First-principles data

crystal & symmetry & method & result \\
\hline
SnSi$_2$ & C2/m & GGA-PBEsol & cell volume V (Z = 4) 290.9 Å³; volume per atom 24.24 Å³ \\
CaCdC & F$\bar{4}$3m & r²SCAN & cell volume V 211.3 Å³; number of formula units Z 4 \\
YPtAs & F-43m & PET-OMAD-S (machine-learned potential) & cell volume V (Z = 4) 255.1 Å³ \\
Cr2Ir3Zn & P4/mmm & GGA-PBEsol & cell volume V (6 atoms) 78.15 Å³ \\
Ba2OsAlS6 & Fm-3m & GGA-PBEsol & cell volume V 836.8 Å³; number of formula units Z 4 \\
NbGa$_2$ & P6$_2$22 & PET-MAD-S 1.6 (machine-learned potential) & cell volume V 148.5 Å³; number of formula units Z 3 \\
NaCl-type MgSe & - & GGA-PBEsol & cell volume V 161.4 Å³; number of atoms in the cell 8 \\
BaAu$_2$InS$_4$ & I222 & GGA-PBEsol & cell volume V (16 atoms) 375.8 Å³; volume per atom 23.49 Å³ \\
HfTa$_3$Mn$_8$ & P3m1 & r²SCAN & cell volume V (Z = 1) 174.6 Å³ \\
Hf$_3$Sn & P6$_3$/mmc & HSEsol & cell volume V (8 atoms) 168.3 Å³ \\
RbBiO2 & R-3m & SevenNet-l3i5 (machine-learned potential) & cell volume V (hexagonal axes, Z = 3) 231.3 Å³; volume per atom 19.27 Å³ \\
Zr$_2$InC & R3m & PET-MAD-S 1.6 (machine-learned potential) & cell volume V (hexagonal axes) 222.0 Å³; number of formula units Z 3; volume per atom 18.50 Å³ \\
VSnPt$_2$S$_8$ & P3m1 & optPBE-vdW & cell volume V (Z = 1) 248.1 Å³; volume per atom 20.67 Å³ \\
NaCl-type YbS & - & LDA & cell volume V 157.0 Å³; number of atoms in the cell 8; volume per atom 19.62 Å³ \\
La$_2$GaTe & R$\bar{3}$m & GGA-PBEsol & cell volume V (hexagonal axes, Z = 3) 375.8 Å³; volume per atom 31.31 Å³ \\
WRu & P4/mmm & LDA & cell volume V 28.44 Å³; number of atoms in the cell 2; volume per atom 14.22 Å³ \\